DFT results

formula  space group  functional  result
CSi3O8  C2/m, monoclinic  MACE-MPA-0 (machine-learned potential)  cell volume 194.9 Å³; number of formula units Z 2
GaAlAs2  P3m1  PBEsol+D3(BJ)  unit cell volume 89.46 Å³; number of formula units Z 1
GaInAsSb  P3m1, trigonal  RPBE  volume of the unit cell 122.9 Å³; number of formula units Z 1
YTaN2O  Fmm2, orthorhombic  r²SCAN  conventional cell volume 494.5 Å³; number of atoms in the cell 40
Zr3O  Cmc2_1, orthorhombic  r²SCAN  volume of the conventional unit cell 288.2 Å³; number of atoms in the cell 16
Ni5Au7AgIn3  Amm2, orthorhombic  MACE-MPA-0 (machine-learned potential)  volume of the conventional unit cell 529.5 Å³; number of atoms in the cell 32
KVMoO6  Cm, monoclinic  r²SCAN+rVV10  unit cell volume 231.1 Å³; number of atoms in the cell 18
LaAg2Bi2  P4/nmm, tetragonal  r²SCAN  unit-cell volume 277.3 Å³; number of formula units Z 2
Ca2SbVO6  I4/m, tetragonal  PBE  unit cell volume (Z = 2) 241.6 Å³
L12 LaPb3  -  PET-MAD-S 1.6 (machine-learned potential)  unit cell volume (4 atoms) 121.2 Å³; volume per atom 30.30 Å³
CoGaWO6  P4_2nm, tetragonal  r²SCAN+U  cell volume V 179.5 Å³; number of atoms in the cell 18
ZnPbBiSb  Cc  PBEsol  cell volume V 540.5 Å³; number of atoms in the cell 16; volume per atom 33.78 Å³
NiPtCu  P3m1, trigonal  PBE  volume of the conventional unit cell (Z = 1) 39.37 Å³
KYTe2  R3m, rhombohedral  PBEsol  cell volume (hexagonal axes, Z = 3) 415.1 Å³
K2CuNbSe4  Fddd, orthorhombic  r²SCAN+rVV10  volume of the conventional unit cell 1818 Å³; number of atoms in the cell 64
LaAl  Cmcm, orthorhombic  PBE  unit cell volume (Z = 8) 424.6 Å³